Computed values

1. In4S5Te in C2/m: mBEEF ΔEf -0.4 eV/atom
2. PtV8 in I4/mmm: optB86b-vdW (remark: doubtful: it includes the strain energy of another functional's geometry) ΔEf -0.2 eV/atom
3. Rh5Mg2SiB2 in P4/mbm: r2SCAN meta-GGA mean Mg Bader volume 5.2 Å^3, mean Rh Bader volume 17.5 Å^3, mean Si Bader volume 10.9 Å^3, mean B Bader volume 7.4 Å^3
4. HgMg3S2Se2 in R3m, cell parameters taken from Cd3HgS2Se2: HSE06 hybrid DFT calculated band gap 1.9 eV
5. CrRu2Ge (111) in Fm-3m, Ru termination above Cr, from the bulk band edges: HSE06 hybrid DFT surface electron affinity (EA) 3.6 eV
6. RhNi2Fe in I-4m2: r2SCAN meta-GGA net magnetization 1.33 T, spin polarization ratio at the Fermi level -58 %
7. Cu2.25Ag0.75PSe4 in Pmn2_1, substitutionally disordered alloy: r2SCAN meta-GGA ΔEf -0.2 eV/atom
8. Ba4H4At3I in I4mm: HSE06 hybrid DFT calculated minimum direct energy gap 3.588 eV
9. Y(0001) on CoSi(110) (FeSi structure): r2SCAN+rVV10 (remark: this method failed its lab check) ideal work of separation 3.63 J/m2, Wad (capped at 2γ_metal) 2.42 J/m2, contact angle 0 °
10. L21 Co2FeGe, ε_biax = +1% in the (001) plane: CHGNet 0.3.0 (machine-learned potential) volume 12 Å^3/atom
11. C8H5Cl2NO in P2_1/c: r2SCAN+rVV10 shifted to the HSE06 gap long-wavelength refractive index 1.80, ε_inf 3.23, index of refraction n for 589 nm light 1.85, optical anisotropy Δn in the long-wavelength limit 0.167, birefringence value (Δn) at λ = 589 nm 0.185, Abbe value 21
12. Ir2Fr3O6 in R-3: r2SCAN meta-GGA net spin moment 0.0 μB per atom
13. Sr5Al9 in R-3m: r2SCAN meta-GGA wavelength at the reflectance minimum 650 nm, reflectance at the dip 53 %
14. InZn4Pt3La2 in P-4m2: r2SCAN meta-GGA Drude plasma energy ħΩ_p 4.44 eV, rms electron group velocity at EF 5.17 ×10⁵ m/s, product of resistivity and mean free path 13.7 ×10⁻¹⁶ Ω m², ħω_p,min 2.83 eV, largest principal value of ωp 5.06 eV, ρ × λ (best axis) 10.7 ×10⁻¹⁶ Ω m²
15. CrIn2KF6 in Pnnm: r2SCAN+U volume 18 Å^3/atom
16. ScTlSe2 in R-3m: r2SCAN+rVV10 calculated spin-orbit-corrected direct band-gap energy 1.30 eV